Computed values

blossite (Cu2V2O7), (110) face, slab: large / r2SCAN meta-GGA / E_ad of H using r²SCAN: -1.10 eV
orthorhombic MgTi4N5 (Immm) / r2SCAN meta-GGA / E_ad of H using r²SCAN: 0.25 eV / E_ad of N using r²SCAN: 0.70 eV / hydrogen adsorption energy minus nitrogen adsorption energy with the r2SCAN meta-GGA functional: -0.45 eV